Calculated properties

Hg$_3$S$_2$F$_2$ (space group I2$_1$3, cubic) by r2SCAN+rVV10 -> net magnetization 0.00 Bohr magnetons per atom
U4CPS2 (space group R-3m) by HSE06 -> net magnetization 0.12 Bohr magnetons per atom
ReFePb$_2$O$_6$ (space group P4/mmm, tetragonal) by r2SCAN+U -> net magnetization 0.00 Bohr magnetons per atom
CsB$_3$H$_8$ (space group Fmm2, orthorhombic) by r2SCAN -> net magnetization 0.00 Bohr magnetons per atom
Cr$_2$Mg$_3$Si (space group Fd$\bar{3}$m, cubic) by PBE -> net magnetization 0.78 Bohr magnetons per atom
Sr2MnIrSi2 (space group P-4m2) by r2SCAN (remark: the magnetic order is undecided) -> net magnetization 0.47 Bohr magnetons per atom
Mg2Hg2In (space group I4mm) by r2SCAN -> net magnetization 0.00 Bohr magnetons per atom
MgVSi2O6 (space group C2/c) by r2SCAN+U -> net magnetization 0.00 Bohr magnetons per atom